Simulation summary

hafnium niobium nitride (HfNbN) [P3m1] | DFT-r2SCAN | quadrupole coupling size (Nb): 35.4 MHz | highest NQR line (Nb): 5.90 MHz | field gradient Vzz (N): -0.40 ×10²¹ V/m² | field gradient's asymmetry (N): 0.00 | quadrupole coupling size (N): 0.197 MHz | highest NQR line (N): 0.148 MHz
Ba2MgB2S6 [R-3m] | DFT-r2SCAN | quadrupole coupling size (Mg): 0.104 MHz | highest NQR line (Mg): 0.031 MHz | field gradient Vzz (B): 2.48 ×10²¹ V/m² | field gradient's asymmetry (B): 0.00 | quadrupole coupling size (B): 2.43 MHz | highest NQR line (B): 1.22 MHz
Sc-Ir-Al compound ScIrAl [P-62m] | DFT-r2SCAN | quadrupole coupling size (Al): 3.22 MHz | highest NQR line (Al): 0.880 MHz
barium calcium tantalum oxide (Ba2CaTaO6) [C2/m] | DFT-r2SCAN | quadrupole coupling size (Ca): 0.394 MHz | highest NQR line (Ca): 0.083 MHz | field gradient Vzz (Ta): -1.37 ×10²¹ V/m² | field gradient's asymmetry (Ta): 0.40 | quadrupole coupling size (Ta): 105 MHz | highest NQR line (Ta): 22.1 MHz
La-Cu-Zn compound LaCu2Zn5 [Immm] | DFT-r2SCAN | quadrupole coupling size (Cu): 4.52 MHz | highest NQR line (Cu): 2.29 MHz
Sc-Ru-Zn compound ScRuZn2 [I4/mmm] | DFT-r2SCAN | quadrupole coupling size (Ru): 114 MHz | highest NQR line (Ru): 34.3 MHz | field gradient Vzz (Zn): -4.71 ×10²¹ V/m² | field gradient's asymmetry (Zn): 0.00 | quadrupole coupling size (Zn): 13.9 MHz | highest NQR line (Zn): 4.16 MHz
Ti-Ta-Mo compound TiTaMo [Cmcm] | DFT-r2SCAN | quadrupole coupling size (Ta): 482 MHz | highest NQR line (Ta): 102 MHz | field gradient Vzz (Mo): 2.23 ×10²¹ V/m² | field gradient's asymmetry (Mo): 0.16 | quadrupole coupling size (Mo): 1.19 MHz | highest NQR line (Mo): 0.354 MHz
rubidium manganese zinc hydride (RbMnZnH6) [P-6m2] | DFT-r2SCAN | quadrupole coupling size (Mn): 67.3 MHz | highest NQR line (Mn): 20.2 MHz | field gradient Vzz (Zn): 7.06 ×10²¹ V/m² | field gradient's asymmetry (Zn): 0.00 | quadrupole coupling size (Zn): 20.8 MHz | highest NQR line (Zn): 6.25 MHz